Simulation summary

Cs$_{2}$Rb$_{3}$Na$_{2}$Ag$_{8}$V$_{5}$O$_{20}$ (I222) by r2SCAN+rVV10, without spin-orbit coupling, averaged at 300 K, over all directions → mean hole mass 2.13 mₑ
Y2Te3 (Immm) by a calculation of effective masses (r2SCAN on HSE06+D3's structure, without spin-orbit coupling) → mean hole mass 0.40 mₑ, hole mass in the lightest direction 0.35 mₑ, hole mass in the heaviest direction 0.45 mₑ, density-of-states mass of the holes 0.57 mₑ, holes' distance to the next band at their edge 0.02 eV, holes' least distance to the next band, among the states near their edge 0.00 eV
chalcopyrite ZnGeP2 (I-42d) by r2SCAN, without spin-orbit coupling, averaged at 300 K → mean hole mass 0.39 mₑ; vs expt.: hole mass 0.5 m_e (260 to 430 K, transport)
SnSeS (P2$_{1}$/c) by r2SCAN+rVV10, without spin-orbit coupling, averaged at 300 K, over all directions → mean hole mass 0.89 mₑ